DFT results

Crystal, Space group, Theory, Remark, Result
thortveitite-type Mn2P2O7, C2/m, B3LYP, -, cell volume V (Z = 2) 259.6 Å³
Cs2Pb2S3, R-3m, r²SCAN, -, cell volume V (hexagonal axes) 887.5 Å³; number of atoms in the cell 21
RuPd7Si4, P-43m, r²SCAN, -, cell volume V (Z = 1) 181.8 Å³; volume per atom 15.15 Å³
LaCu2Sb2O4Se2, I4/mmm, r2SCAN+rVV10, -, cell volume V (22 atoms) 365.2 Å³
Ni4As3Se5, R3, r2SCAN+rVV10, -, cell volume V (hexagonal axes) 601.9 Å³; number of formula units Z 3
Ni2ZnSn, Fm-3m, r²SCAN, -, cell volume V (16 atoms) 214.7 Å³
Mn9O8Br2, P-4m2, r2SCAN+U, -, cell volume V (Z = 1) 295.1 Å³
Al2Ga2As3Sb, Pmm2, r²SCAN, -, cell volume V 194.6 Å³; number of atoms in the cell 8
HfTa2Nb2C5, Imm2, PET-OMAD-S (machine-learned potential), -, cell volume V (Z = 2) 224.0 Å³
Cs2LaBiSe4, P2/m, SevenNet-0 (machine-learned potential), -, cell volume V 289.6 Å³; number of formula units Z 1
GaBNSb, P3m1, LDA, -, cell volume V (Z = 1) 58.41 Å³
C4H10N2S, P21/c, r2SCAN+rVV10, -, cell volume V 621.5 Å³; number of atoms in the cell 68
Sr2Mg3O5, C2/m, r²SCAN, -, cell volume V 1010 Å³; number of atoms in the cell 80
SrWF6, C2/m, PET-MAD-S 1.6 (machine-learned potential), doubtful: it relaxed to a cell whose proportions differ from the given one's by over 8%, cell volume V 225.7 Å³; number of formula units Z 2
cubic potassium cadmium fluoride, -, GGA-PBEsol, -, cell volume V (5 atoms) 85.01 Å³
Ca4TeSe3, R-3m, PET-OMat-S+D3(BJ) (machine-learned potential), -, cell volume V (hexagonal axes) 641.8 Å³; number of atoms in the cell 24
SnGe2STe2, Cm, GGA-PBE, -, cell volume V (12 atoms) 331.9 Å³
BaScTe2F, P4/mmm, GGA-PBEsol, -, cell volume V (Z = 1) 136.7 Å³
Sb2V2O7, Imma, PBE+U, -, cell volume V (44 atoms) 541.2 Å³
Ta3C2, R-3m, r²SCAN, -, cell volume V (hexagonal axes) 190.8 Å³; number of formula units Z 3
chalcopyrite zinc silicon arsenide, I-42d, LDA, -, cell volume V 334.3 Å³; number of atoms in the cell 16; volume per atom 20.89 Å³
BaAg2Bi4, Cmmm, rev-vdW-DF2, -, cell volume V 423.9 Å³; number of atoms in the cell 14
Ga2S2Te, I41md, r²SCAN, -, cell volume V 521.3 Å³; number of formula units Z 4
Zr8Al4C7S5, P3m1, r²SCAN, -, cell volume V 359.8 Å³; number of atoms in the cell 24; volume per atom 14.99 Å³